Computed values

* beta-NaFeO2-type magnesium tin nitride, n-type carriers: r²SCAN with spin–orbit coupling Seebeck coefficient at 900 K (doping 1e+18 per cm³) -426 μV/K, Seebeck coefficient at 900 K (doping 1e+19 per cm³) -235 μV/K, Seebeck coefficient at 900 K (doping 1e+20 per cm³) -87 μV/K
* hexagonal LaBr3 in P63/m, electrons: HSE06 with spin–orbit coupling Seebeck coefficient at 900 K (doping 1e+18 per cm³) -689 μV/K, Seebeck coefficient at 900 K (doping 1e+19 per cm³) -491 μV/K, Seebeck coefficient at 900 K (doping 1e+20 per cm³) -298 μV/K, Seebeck coefficient at 900 K (doping 1e+21 per cm³) -144 μV/K
* monoclinic Li4Sr3Ge2N6 in C2/m, positive charge carriers (holes): HSE06 with spin–orbit coupling Seebeck coefficient at 900 K (doping 1e+18 per cm³) 735 μV/K, Seebeck coefficient at 900 K (doping 1e+19 per cm³) 536 μV/K, Seebeck coefficient at 900 K (doping 1e+20 per cm³) 340 μV/K, Seebeck coefficient at 900 K (doping 1e+21 per cm³) 158 μV/K
* orthorhombic BaZnZr2N4 in Cmcm, n-type carriers: HSE06 with spin–orbit coupling Seebeck coefficient at 900 K (doping 1e+18 per cm³) -562 μV/K, Seebeck coefficient at 900 K (doping 1e+19 per cm³) -365 μV/K, Seebeck coefficient at 900 K (doping 1e+20 per cm³) -180 μV/K